{"compound": "CeRh2Si", "space_group": "Cmcm, orthorhombic", "method": "r2SCAN", "nearest-neighbour Rh–Si distance [Å]": 2.36, "nearest-neighbour Ce–Rh distance [Å]": 2.98}
{"compound": "Ca3Pd3Tl2Pb", "space_group": "Amm2, orthorhombic", "method": "r2SCAN", "nearest-neighbour Pd–Pb distance [Å]": 2.84, "nearest-neighbour Pd–Tl distance [Å]": 2.87, "nearest-neighbour Ca–Pd distance [Å]": 3.08}